Calculated properties

formula	method	calculated smallest direct gap [eV]	experimental value
B3 zinc oxide	PBE0@PBE	3.161	band gap 3.27 eV (zinc blende)